Calculated properties

crystal & space group & case & method & remark & result \\
\hline
Sr-Sc-Mg-Au compound SrSc$_2$MgAu$_4$ & R-3m & - & DFT (r2SCAN) & - & closest Mg–Au contact distance 2.71 Å; closest Sc–Au contact distance 2.83 Å; closest Sr–Au contact distance 3.30 Å \\
C$_{12}$H$_{14}$Cl$_2$N$_4$Pd$_2$ & P2$_1$/c & - & r2SCAN+rVV10 & - & E_above_hull 231 meV per atom; crystal binding energy relative to isolated atoms 4.69 eV per atom; theoretical density 2.41 g/cc \\
cesium holmium zinc telluride (CsHoZnTe$_3$) & Cmcm & Mg-for-Ho substitution & hybrid DFT (HSE06) & further charges may be stable; 4f levels left out & (1+/1-) CTL above the VBM 0.15 eV; (1+/1-) CTL below the CBM 1.92 eV \\
Ti2ZnN & P63/mmc & +2% biaxial strain in the (0001) plane, other dimensions held & hybrid DFT (HSE06) & - & calculated bandgap energy 0.00 eV \\
cesium bismuth mercury telluride (CsBiHgTe$_3$) & Cmcm & - & r2SCAN+rVV10 shifted to the HSE06 gap & - & calculated absorption onset energy minus bandgap 0.40 eV; optical absorption edge at 10 μm⁻¹ (direct transitions only) 1.75 eV; ideal solar conversion efficiency of a 0.5 micron thick PV cell without phonon-assisted absorption 21.6 % \\
yttrium dioxycarbonate (Y$_2$O$_2$(CO$_3$)) & Ama2 & - & r2SCAN + spin-orbit coupling & - & valence-band spin-splitting energy 1 meV; spin-splitting energy ΔE (CB) 0.00 meV \\
Mg-Fe-Rh-Al compound MgFe$_2$Rh$_4$Al & P4/mmm & - & DFT (r2SCAN) & - & Fe 3d partial density of states at the Fermi level per eV per Fe atom 0.043; Rh 4d partial density of states at the Fermi level per eV per Rh atom 0.073; Al 3p partial density of states at the Fermi level per eV per Al atom 0.12 \\
Ba-La-Pt compound BaLaPt & P-3m1 & - & r2SCAN+rVV10 & - & Ba 5d partial density of states at the Fermi level per eV per Ba atom 0.71; La 5d partial density of states at the Fermi level per eV per La atom 1.15; La 4f partial density of states at the Fermi level per eV per La atom 0.078; Pt 5d partial density of states at the Fermi level per eV per Pt atom 0.11 \\
rhombohedral boron monosulfide & - & Br-for-S substitution & r2SCAN+rVV10 with HSE06 band edges & - & number of singly occupied orbitals in the +1 charge state 0.00; number of singly occupied orbitals in the 0 charge state 1 \\
GaBa$_2$GeTe$_5$ & Cmc2$_1$ & - & r2SCAN+rVV10 & - & Ba 5d partial density of states at the Fermi level per eV per Ba atom 0.075; Ga 4s partial density of states at the Fermi level per eV per Ga atom 0.022; Ga 4p partial density of states at the Fermi level per eV per Ga atom 0.055; Ge 4s partial density of states at the Fermi level per eV per Ge atom 0.38; Ge 4p partial density of states at the Fermi level per eV per Ge atom 0.17; Te 5s partial density of states at the Fermi level per eV per Te atom 0.006 \\
wurtzite zinc telluride & - & - & r2SCAN+rVV10 & - & specific heat capacity at 300 K 0.251 J g⁻¹ K⁻¹ \\
MgGeP$_2$(100) covered by Ta$_3$N$_5$(110) & - & - & r2SCAN+rVV10 with HSE06 band edges & - & valence-band offset (Ta$_3$N$_5$ minus MgGeP$_2$) -1.35 eV; conduction-band offset (Ta$_3$N$_5$ minus MgGeP$_2$) -1.20 eV \\
strontium gallium sulfide (SrGaS$_3$) & P-1 & - & DFT (r2SCAN) & without LO-TO splitting & highest-frequency Γ mode without LO–TO splitting 436 cm^-1 \\
magnesium platinum silicide (Mg$_3$Pt$_4$Si$_2$) & C2/m & - & DFT (r2SCAN) & - & elastic constant C$_{11}$ 146 GPa; elastic constant C$_{12}$ 130 GPa; elastic constant C$_{13}$ 91.7 GPa; elastic constant C$_{22}$ 242 GPa; elastic constant C$_{23}$ 97.8 GPa; elastic constant C$_{33}$ 146 GPa \\
strontium palladium zinc arsenide (Sr$_2$Pd$_3$ZnAs$_4$) & P-4m2 & - & DFT (r2SCAN) & - & Pd 4d electron count per atom (filled states) 9.3; occupied Pd 4d band center relative to the Fermi level -3.43 eV; Zn 3d electron count per atom (filled states) 10; occupied Zn 3d band center relative to the Fermi level -7.79 eV; As 4s electron count per atom (filled states) 1.7; occupied As 4s band center relative to the Fermi level -11.29 eV \\
Rh2Sb & Fm-3m & - & DFT (r2SCAN) & - & ε$_2$ at 3 eV excluding the intraband (Drude) term 12; ε$_2$ at 5 eV excluding the intraband (Drude) term 6.3 \\